r²SCAN run on NbSc5Zn4 [P4/mmm] finished: distance to the convex hull = 61 meV atom⁻¹, atomisation energy per atom = 3.52 eV atom⁻¹, DOS at the Fermi level = 0.81 per eV per atom, bare electronic specific heat coefficient γ = 19.0 mJ/(mol K²), density = 5.09 g/cm^3
r²SCAN run on As3MnPd4Sr2 [P-4m2] finished: distance to the convex hull = 84 meV atom⁻¹, atomisation energy per atom = 3.97 eV atom⁻¹, DOS at the Fermi level = 0.46 per eV per atom, bare electronic specific heat coefficient γ = 10.9 mJ/(mol K²), density = 7.37 g/cm^3
r²SCAN run on Al8Fe4Lu [I4/mmm] finished: distance to the convex hull = 0.0 meV atom⁻¹, atomisation energy per atom = 4.35 eV atom⁻¹, DOS at the Fermi level = 0.45 per eV per atom, bare electronic specific heat coefficient γ = 13.8 mJ/(mol K²), density = 5.46 g/cm^3
r²SCAN run on Hf4TaC5 [I4/m] finished: distance to the convex hull = 2 meV atom⁻¹, atomisation energy per atom = 8.18 eV atom⁻¹, DOS at the Fermi level = 0.17 per eV per atom, bare electronic specific heat coefficient γ = 3.9 mJ/(mol K²), density = 13.04 g/cm^3, formation energy with SOC = -1.034 eV atom⁻¹
r2SCAN+rVV10 run on Bi3Mg6Pd [P21/m] finished: distance to the convex hull = 141 meV atom⁻¹, atomisation energy per atom = 2.54 eV atom⁻¹, DOS at the Fermi level = 0.19 per eV per atom, bare electronic specific heat coefficient γ = 4.4 mJ/(mol K²), density = 5.68 g/cm^3, formation energy with SOC = -0.230 eV atom⁻¹
r²SCAN run on Fe3NiAs2 [Pmc21] finished: distance to the convex hull = 124 meV atom⁻¹, atomisation energy per atom = 4.09 eV atom⁻¹, DOS at the Fermi level = 0.53 per eV per atom, bare electronic specific heat coefficient γ = 7.56 mJ/(mol K²), density = 7.60 g/cm^3
r²SCAN run on Hf3NbZn8 [R3m] finished: distance to the convex hull = 9 meV atom⁻¹, atomisation energy per atom = 3.37 eV atom⁻¹, DOS at the Fermi level = 0.48 per eV per atom, bare electronic specific heat coefficient γ = 13.7 mJ/(mol K²), density = 10.11 g/cm^3, formation energy with SOC = -0.264 eV atom⁻¹
r²SCAN run on Fe2P2U [I4/mmm] finished: distance to the convex hull = 0.0 meV atom⁻¹, atomisation energy per atom = 5.06 eV atom⁻¹, DOS at the Fermi level = 0.72 per eV per atom, bare electronic specific heat coefficient γ = 8.45 mJ/(mol K²), density = 9.60 g/cm^3, formation energy with SOC = -0.753 eV atom⁻¹